Calculated properties

Q: What does DFT (r2SCAN) give for BaBiSnF<sub>7</sub> (barium bismuth tin fluoride) (P2<sub>1</sub>2<sub>1</sub>2<sub>1</sub>)?
A: The unit-cell volume is 663.2 Å³ and the number of formula units Z is 4.